First-principles data

[r²SCAN and r²SCAN+rVV10] Sr4Bi2O in I4mm, #107: max. EO coefficient rij = 3.17 pm/V, max. electro-optic FOM (n³r) = 76.0 pm/V, highest n³r normalized by the relative permittivity in the field direction = 2.39 pm/V
[r2SCAN meta-GGA] AgMg2InS4 in I-42m, #121: max. EO coefficient rij = 1.81 pm/V, max. electro-optic FOM (n³r) = 19.5 pm/V, highest n³r normalized by the relative permittivity in the field direction = 2.55 pm/V
[r2SCAN meta-GGA] SrSnTeO6 in P312, #149: max. EO coefficient rij = 0.12 pm/V, max. electro-optic FOM (n³r) = 0.74 pm/V, highest n³r normalized by the relative permittivity in the field direction = 0.08 pm/V
[r2SCAN meta-GGA] barium titanium germanate (Ba2TiGe2O8) in P4bm, #100: max. EO coefficient rij = 6.05 pm/V, max. electro-optic FOM (n³r) = 35.7 pm/V, highest n³r normalized by the relative permittivity in the field direction = 2.05 pm/V
[r²SCAN and r²SCAN+rVV10] MgCd4Te5 in R3m, #160: max. EO coefficient rij = 5.83 pm/V, max. electro-optic FOM (n³r) = 106 pm/V, highest n³r normalized by the relative permittivity in the field direction = 10.9 pm/V
[r2SCAN meta-GGA] SrLa2F8 in Cm, #8: max. EO coefficient rij = 1.08 pm/V, max. electro-optic FOM (n³r) = 4.23 pm/V, highest n³r normalized by the relative permittivity in the field direction = 0.44 pm/V
[r2SCAN meta-GGA] GaAl3P4 in P-43m, #215: max. EO coefficient rij = 1.10 pm/V, max. electro-optic FOM (n³r) = 24.1 pm/V, highest n³r normalized by the relative permittivity in the field direction = 2.41 pm/V, index of refraction = 2.799
[r2SCAN meta-GGA] CaGa2Sb2O7 in R32, #155: max. EO coefficient rij = 3.37 pm/V, max. electro-optic FOM (n³r) = 24.6 pm/V, highest n³r normalized by the relative permittivity in the field direction = 1.39 pm/V
[r²SCAN and r²SCAN+rVV10] K3SbS4 in I-43m: max. EO coefficient rij = 3.00 pm/V, max. electro-optic FOM (n³r) = 22.2 pm/V, highest n³r normalized by the relative permittivity in the field direction = 3.03 pm/V, index of refraction = 1.949
[r²SCAN and r²SCAN+rVV10] monocarboaluminate (Ca4Al2(CO3)(OH)12·5H2O): max. EO coefficient rij = 0.66 pm/V, max. electro-optic FOM (n³r) = 2.64 pm/V, highest n³r normalized by the relative permittivity in the field direction = 0.40 pm/V
[r2SCAN meta-GGA] ScInS2 in R3m: max. EO coefficient rij = 25.0 pm/V, max. electro-optic FOM (n³r) = 856 pm/V, highest n³r normalized by the relative permittivity in the field direction = 6.83 pm/V
[r2SCAN meta-GGA] KLaSi(CN2)4 in P2_12_12, #18: max. EO coefficient rij = 1.17 pm/V, max. electro-optic FOM (n³r) = 6.23 pm/V, highest n³r normalized by the relative permittivity in the field direction = 0.95 pm/V
[r2SCAN meta-GGA] AgZn2GaSe4 in I-42m, #121: max. EO coefficient rij = 3.74 pm/V, max. electro-optic FOM (n³r) = 70.2 pm/V, highest n³r normalized by the relative permittivity in the field direction = 6.99 pm/V
[r2SCAN meta-GGA] Ca2GaRhO5 in Cmc21: max. EO coefficient rij = 1.06 pm/V, max. electro-optic FOM (n³r) = 9.17 pm/V, highest n³r normalized by the relative permittivity in the field direction = 0.70 pm/V
[r2SCAN meta-GGA] GeRuSe in Pmn2_1, #31: max. EO coefficient rij = 3.91 pm/V, max. electro-optic FOM (n³r) = 394 pm/V, highest n³r normalized by the relative permittivity in the field direction = 13.1 pm/V
[r2SCAN meta-GGA] SrCaAl2Si2N6 in P1, #1: max. EO coefficient rij = 1.72 pm/V, max. electro-optic FOM (n³r) = 16.1 pm/V, highest n³r normalized by the relative permittivity in the field direction = 1.36 pm/V
[r2SCAN meta-GGA] zinc blende boron phosphide in F-43m, #216: max. EO coefficient rij = 0.43 pm/V, max. electro-optic FOM (n³r) = 11.1 pm/V, highest n³r normalized by the relative permittivity in the field direction = 1.25 pm/V, index of refraction = 2.957; vs experiment: refractive index 3.32 (at 488 nm, 298 K, Brewster angle)
[r²SCAN and r²SCAN+rVV10] tellurium disulfide (TeS2) in C2, #5: max. EO coefficient rij = 21.9 pm/V, max. electro-optic FOM (n³r) = 560 pm/V, highest n³r normalized by the relative permittivity in the field direction = 45.7 pm/V